{"compound": "Mn2NiRh9", "space_group": "P4/mmm", "method": "DFT-r2SCAN", "N_3d(E_F) of Mn in states/(eV·Mn atom)": 0.54, "N_3d(E_F) of Ni in states/(eV·Ni atom)": 0.90, "N_4d(E_F) of Rh in states/(eV·Rh atom)": 1.12}